Computed values

formula, space group, system, method, energy relative to the unstrained cell [meV/atom], "mean in-plane stress, positive in tension [GPa]"
rhombohedral WSSe, No. 160, (0001)-plane biaxial strain: +0.5%, r²SCAN+D3(BJ), 0.759, 1.339
rhombohedral GST124 (GeSb2Te4), No. 160, (0001)-plane biaxial strain: +2%, r²SCAN+rVV10, 6.189, 1.530